Ag₇Al₅Ca in Imm2, #44 by r2SCAN+rVV10 => formation energy -0.17 eV per atom